formula  space group  method  result
Hf₂N  Pnnm, No. 58  WC  cell volume (6 atoms) 90.89 Å³
CuIr₂Sc₄  R3̄m, No. 166  DFT (LDA)  cell volume (hexagonal axes, 21 atoms) 368.4 Å³
Bi₂AuAgBa₂  P6̄m2, No. 187  DFT (LDA)  cell volume (Z = 1) 184.0 Å³
Al₉Mn₃Sr  C2/m, No. 12  DFT (r2SCAN)  cell volume 431.9 Å³; number of formula units Z 2
Hf2RuPdP2  Cm  MACE-MPA-0 (machine-learned potential)  cell volume (Z = 2) 213.2 Å³; volume per atom 17.77 Å³
Cd₂AsI  P3m1, No. 156  PET-OMat-S (machine-learned potential)  cell volume 121.4 Å³; number of formula units Z 1
ZrHf  P6̄m2, No. 187  rSCAN  cell volume 45.70 Å³; number of formula units Z 1
InGaZnO4  R3m  DFT-PBEsol  cell volume (hexagonal axes) 244.7 Å³; number of atoms in the cell 21